Sn2GeSiO8 (space group C2/m)
functional: r2SCAN
lowest optical phonon at the zone centre (negative if imaginary): 128.5 cm⁻¹
mean linear thermal expansion coefficient at 300 K: 4.175 10⁻⁶/K
mean Grüneisen parameter at 300 K: 1.086
heat capacity at constant pressure at 300 K: 207.4 J/(mol K)
entropy at 298.15 K: 171.2 J/(mol K)